formula  symmetry  functional  result
C5H7N3O2  P21/c  r²SCAN+rVV10  electrons per atom (filled shells, N 2p) 3.2; band centre from the valence band top (filled shells, N 2p) -3.79 eV
Tl<sub>2</sub>CsSbCl<sub>6</sub>  R3  r²SCAN+rVV10  electrons per atom (filled shells, Cs 5p) 6.0; band centre from the valence band top (filled shells, Cs 5p) -6.97 eV; electrons per atom (filled shells, Tl 6s) 2.0; band centre from the valence band top (filled shells, Tl 6s) -3.36 eV; electrons per atom (filled shells, Tl 6p) 0.7; electrons per atom (filled shells, Sb 5s) 1.9
CdMgBaF<sub>6</sub>  Imma  r2SCAN  electrons per atom (filled shells, Ba 5p) 6.0; band centre from the valence band top (filled shells, Ba 5p) -8.65 eV; electrons per atom (filled shells, Cd 4d) 10; band centre from the valence band top (filled shells, Cd 4d) -4.85 eV; electrons per atom (filled shells, F 2p) 5.8; band centre from the valence band top (filled shells, F 2p) -1.32 eV
Ni<sub>9</sub>Ti<sub>2</sub>Si  P4/mmm  r2SCAN  electrons per atom (filled shells, Ti 3d) 3.0; band centre from the Fermi level (filled shells, Ti 3d) -2.99 eV; electrons per atom (filled shells, Ni 3d) 8.9; band centre from the Fermi level (filled shells, Ni 3d) -2.31 eV; electrons per atom (filled shells, Si 3p) 3.1; band centre from the Fermi level (filled shells, Si 3p) -5.23 eV
Co<sub>2</sub>Gd<sub>5</sub>O<sub>12</sub>  P1  r²SCAN+U  electrons per atom (filled shells, O 2p) 4.8; band centre from the valence band top (filled shells, O 2p) -2.19 eV
Pd<sub>6</sub>Pr<sub>3</sub>Sb<sub>5</sub>  Pmmn  r2SCAN  electrons per atom (filled shells, Pr 5d) 2.2; band centre from the Fermi level (filled shells, Pr 5d) -2.44 eV; electrons per atom (filled shells, Pd 4d) 9.4; band centre from the Fermi level (filled shells, Pd 4d) -3.19 eV; electrons per atom (filled shells, Sb 5s) 1.5; band centre from the Fermi level (filled shells, Sb 5s) -9.95 eV
Pd<sub>3</sub>Ni<sub>2</sub>Ti<sub>3</sub>  Immm  r2SCAN  electrons per atom (filled shells, Ti 3d) 2.8; band centre from the Fermi level (filled shells, Ti 3d) -2.19 eV; electrons per atom (filled shells, Ni 3d) 8.8; band centre from the Fermi level (filled shells, Ni 3d) -2.10 eV; electrons per atom (filled shells, Pd 4d) 9.2; band centre from the Fermi level (filled shells, Pd 4d) -3.95 eV
In<sub>3</sub>NiY<sub>3</sub>Ge<sub>2</sub>  P-62m  r2SCAN  electrons per atom (filled shells, Y 4d) 2.1; band centre from the Fermi level (filled shells, Y 4d) -2.56 eV; electrons per atom (filled shells, Ni 3d) 8.9; band centre from the Fermi level (filled shells, Ni 3d) -2.05 eV; electrons per atom (filled shells, In 5s) 1.1; band centre from the Fermi level (filled shells, In 5s) -6.36 eV
C<sub>16</sub>H<sub>12</sub>BrMnN<sub>2</sub>O<sub>3</sub>S  P-1  r²SCAN+rVV10  electrons per atom (filled shells, Br 4p) 5.5; band centre from the valence band top (filled shells, Br 4p) -1.56 eV
Ir<sub>3</sub>La<sub>2</sub>Sb<sub>4</sub>  Pnma  r2SCAN  electrons per atom (filled shells, Sb 5s) 1.5; band centre from the Fermi level (filled shells, Sb 5s) -10.03 eV; electrons per atom (filled shells, Sb 5p) 3.3; band centre from the Fermi level (filled shells, Sb 5p) -3.72 eV
Sr2ZrPd3Sb4  P-4m2  r2SCAN  electrons per atom (filled shells, Sb 5p) 3.8; band centre from the Fermi level (filled shells, Sb 5p) -3.40 eV
Ga<sub>2</sub>Ru<sub>3</sub>Zr  P-3m1  r2SCAN  electrons per atom (filled shells, Zr 4d) 2.9; band centre from the Fermi level (filled shells, Zr 4d) -2.86 eV; electrons per atom (filled shells, Ru 4d) 7.4; band centre from the Fermi level (filled shells, Ru 4d) -2.11 eV; electrons per atom (filled shells, Ga 4s) 1.0; band centre from the Fermi level (filled shells, Ga 4s) -7.22 eV
RuSnS  P2<sub>1</sub>/c  r2SCAN  electrons per atom (filled shells, S 3p) 4.2; band centre from the Fermi level (filled shells, S 3p) -4.83 eV
RuPrBa<sub>2</sub>O<sub>6</sub>  C2/m  r2SCAN  electrons per atom (filled shells, O 2p) 5.0; band centre from the valence band top (filled shells, O 2p) -2.38 eV
SnAg<sub>2</sub>YS<sub>4</sub>  P2/m  r2SCAN  electrons per atom (filled shells, Ag 4d) 9.8; band centre from the Fermi level (filled shells, Ag 4d) -3.72 eV; electrons per atom (filled shells, Y 4d) 1.8; electrons per atom (filled shells, Sn 5s) 1.6; band centre from the Fermi level (filled shells, Sn 5s) -6.43 eV; electrons per atom (filled shells, Sn 5p) 1.8
C<sub>8</sub>H<sub>14</sub>CuN<sub>4</sub>O<sub>6</sub>  P2<sub>1</sub>  r²SCAN+rVV10  electrons per atom (filled shells, N 2p) 4.0; band centre from the valence band top (filled shells, N 2p) -5.83 eV; electrons per atom (filled shells, H 1s) 0.5; band centre from the valence band top (filled shells, H 1s) -6.57 eV